Simulation summary

derived from DFT (r²SCAN) run on K₅Ag₆TbCu₂F₃₂ (space group No. 3) (remark: 4f levels left out) finished: Eg (r2SCAN starting point of G0W0) = 1.91 eV
derived from DFT (r²SCAN) run on tungsten trioxide (WO₃) (space group No. 183) finished: Eg (r2SCAN starting point of G0W0) = 2.72 eV